Simulation summary

With DFT-r2SCAN, we obtain for SnSi2As4 (P-42m) an E_form of 0.0 eV per atom.